Computed values

Bi2Mg8Te5 (C2), light: 520, lifetime: 1, gap: HSE06, bands: semilocal by AMSET (on r2SCAN's bands) → μe in the photovoltaic cell 336.0 cm²/Vs, hole mobility μp in the solar cell 8.5 cm²/Vs
Ag2CdSiTeS3 (Cm) by AMSET (on r2SCAN's bands) → μe in the photovoltaic cell 197.8 cm²/Vs, hole mobility μp in the solar cell 15.8 cm²/Vs